First-principles data

Compound  Space group  Functional  Result  expt.
monoclinic Mg2TaMoO6  P21/m  r²SCAN+U  calculated direct band gap 2.47 eV; calculated electronic band gap Eg with SOC included 2.39 eV  -
trigonal LiPbNpCl6  P-31c  HSE06  calculated direct band gap 3.67 eV  -
rock salt strontia  Fm-3m  HSE06  calculated direct band gap 4.89 eV  smallest direct gap 5.79 eV (NaCl type, single crystal, 2 K, direct gap at X point)
trigonal In2PTe  P-3m1  HSE06  calculated direct band gap 1.19 eV; calculated electronic band gap Eg with SOC included 1.13 eV  -
orthorhombic KCu2TaSe4  Ama2  HSE06  calculated direct band gap 2.51 eV; calculated electronic band gap Eg with SOC included 2.48 eV; calculated Eg^dir (with SOC) 2.48 eV  -
monoclinic La2I3Br2  P21/m  HSE06  calculated direct band gap 0.95 eV; calculated electronic band gap Eg with SOC included 0.87 eV  -
rhombohedral CdInPS  R3m  GW (G₀W₀@r²SCAN)  calculated direct band gap 1.69 eV; VBM quasiparticle weight Z 0.76; quasi-particle pole strength at the conduction band bottom 0.79; calculated electronic band gap Eg with SOC included 1.66 eV; calculated Eg^dir (with SOC) 1.66 eV  -
monoclinic Pd2TiO4  P2/m  HSE06  calculated direct band gap 1.10 eV; calculated electronic band gap Eg with SOC included 1.10 eV; density 6.74 g/cc; energy relative to competing phases 56 meV/atom  -